C₂₄H₁₈N₆O₂ (P-1); r2SCAN+rVV10; EFG V_zz (O): -15.2 ×10²¹ V/m²; EFG asymmetry parameter η at the O site: 0.25; O quadrupolar coupling magnitude: 9.38 MHz; highest ν_NQR(O): 2.78 MHz
CaPd₃Rh₄O₁₂ (Im-3); r2SCAN meta-GGA; Curie temperature T_C: 63 K; T_MFA: 75 K; Curie–Weiss θ: 75 K; total magnon bandwidth W_mag: 104 meV
Sc₂RuP (Amm2); r2SCAN meta-GGA; B_0: 120 GPa
Co₂Ni (Cmcm); r2SCAN meta-GGA; net spin moment: 1.4 μB per atom
Ce(HPO₃)₂ (P-3m1); r2SCAN+rVV10 shifted to the HSE06 gap; ordinary index n_o at 589 nm (E ⊥ c): 1.89; c-axis refractive index at 589 nm: 1.75
Mo3Si2 (P4/mbm); DFT (PBEsol); formation energy from the elements: -0.3 eV per atom
Ti₂CoPt₂CuAl₂ (P-4m2); r2SCAN meta-GGA (remark: metallic, and in good metals electrons carry most of the heat); K/μ: 2.80; speed of sound (longitudinal): 5.28 km/s; transverse speed of sound: 2.60 km/s; mean sound velocity v_m: 2.92 km/s; Debye temperature: 359 K; minimum lattice thermal conductivity: 1.0 W/m·K
SrSc₂Zn₉ (R-3m); r2SCAN meta-GGA; CIE 1976 lightness: 73; a* (CIELAB colour): 2; CIELAB yellow-blue coordinate b*: 0.00; CIELAB chroma: 2
GeGa₂Te₄ (R-3m); r2SCAN+rVV10; mean atomic volume: 27 Å³ per atom
h-boron nitride, hydrogen interstitial defect (Hᵢ); HSE06 hybrid DFT (remark: The perfect crystal gains by a distortion that a defect or a carrier set off in another calculation, so it is probably unstable at 0 K, and these numbers are for the undistorted form); (+1/-1) level relative to the valence band maximum: 2.85 eV; (+1/-1) level's depth below the conduction band minimum: 2.02 eV
Ba₄YRu₃O₁₂ (Cm); r2SCAN meta-GGA; electron mass parallel to the b-axis: 3.1 m_e; [101]-direction electron mass: 24 m_e
Li₄HfIrO₆ (C2); r2SCAN meta-GGA; m_e*: 8.60 m_e
copper aluminum ditelluride (I-42d); DFT (PBEsol); lowest Γ-point phonon frequency excluding acoustic modes (imaginary reported as negative): 57.20 cm⁻¹
YMnRhGe₂ (I-4m2); r2SCAN meta-GGA; largest local spin moment inside an integration sphere: 3.57 Bohr magnetons
ZrTiPt (Imma); r2SCAN meta-GGA; mean atomic volume: 18 Å³ per atom
ScNb₇Ni₂ (P4/mmm); r2SCAN meta-GGA; mean atomic volume: 17 Å³ per atom
Zr₈C₅ (R-3m); r2SCAN meta-GGA; imaginary part of the interband dielectric function at 3 eV: 11; imaginary part of the interband dielectric function at 5 eV: 9.3
ScWC₂ (R-3m); r2SCAN meta-GGA (remark: metallic, and in good metals electrons carry most of the heat); κ_el at 300 K from the Wiedemann–Franz relation: 10 W/m·K; K/μ: 1.37; speed of sound (longitudinal): 7.51 km/s; transverse speed of sound: 4.56 km/s; mean sound velocity v_m: 5.04 km/s; Debye temperature: 673 K; minimum lattice thermal conductivity: 1.9 W/m·K
Ca23CuHf4O32 (Cm), (22-1) surface; r2SCAN meta-GGA (remark: may be polar); surface energy per unit area: 1.3 J/m^2
C₁₄H₇NaO₈ (P-1); r2SCAN+rVV10; shear modulus: 10.5 GPa; elastic modulus (E): 27.4 GPa; Poisson ratio: 0.30; crystallographic density D_x: 1.90 g cm⁻³; bulk modulus −V(∂P/∂V): 17.6 GPa; universal anisotropy index (5G_V/G_R + K_V/K_R − 6): 7.1
CuCo₂F₆ (P4₂/mnm); r2SCAN+U; m_e* (∥ ab): 2.9 m_e
Y₄ZnSe₃ (I4/mmm); r2SCAN meta-GGA; mean atomic volume: 24 Å³ per atom
Zr3Mn2Ga6 (Pmmn), neutral Ga vacancy, site 4f at 0.01 0.25 0.55, Ga-rich; r2SCAN meta-GGA; ΔE_f: 1.6 eV
cadmium silicon phosphide chalcopyrite; r2SCAN + spin-orbit coupling; VB spin splitting: 0.00 meV; valence-band spin-splitting strength α_v: 0.05 eV Å; spin splitting Δ_CB: 1 meV; conduction-band spin-splitting coefficient α: 0.10 eV Å
Sc2IrO6 (P42/mnm); r2SCAN meta-GGA; average on-site IFC (Sc): 201 N/m; average on-site IFC (Ir): 734 N/m; average on-site IFC (O): 210 N/m
O1-nickel dioxide, -3% uniaxial strain along [0001]; r2SCAN+D3(BJ); m_e*: 0.80 m_e
RbPSe6 (Pca21); LAK; formation energy from the elements: -0.4 eV per atom
CuGa3As2Se2 (P-4m2), Mg on Cu's site; r2SCAN with HSE06 band edges; (+1/0) level relative to the valence band maximum: 0.96 eV; (+1/0) level's depth below the conduction band minimum: 0.01 eV
AlB3P2As2 (P3m1), +2% biaxial strain in the (0001) plane; HSE06 hybrid DFT (remark: doubtful); calculated minimum vertical band gap: 0.760 eV
clinopyroxene LiCrGe₂O₆ (P2₁/c); r2SCAN+U; onset of opposite-spin states below the top of the valence band: 0.98 eV; spin splitting between the conduction band edges: 0.31 eV
BaP₄Te₂ (Pnma); r2SCAN + spin-orbit coupling (remark: The undoped crystal's own electrons and holes change the coefficient by 10 μV/K or more up to 10¹⁸ per cm³ at 900 K, and the second set's often at heavier doping and lower temperature too. Those values hang on the gap, and on giving electrons and holes the same relaxation time. r2SCAN usually makes a gap too narrow. HSE06 gives these bands a gap of 1.64 eV); intrinsic electrical conductivity divided by the relaxation time at 900 K: 0.0030 ×10¹⁸ per Ω m s
Ba4Zn3 (R-3m); r2SCAN meta-GGA; Ba 5p orbital occupancy per atom: 6.0; occupied Ba 5p band centre relative to E_F: -14.35 eV; Zn 3d orbital occupancy per atom: 10; occupied Zn 3d band centre relative to E_F: -7.22 eV